* orthorhombic Y$_4$CuAu$_3$ (Pmm2): r2SCAN meta-GGA elastic stiffness C44 29.9 GPa, elastic stiffness C55 0.8 GPa, elastic stiffness C66 44.5 GPa
* spinel MgCo$_2$O$_4$: r2SCAN meta-GGA ΔE$_f$ -1.84 eV/atom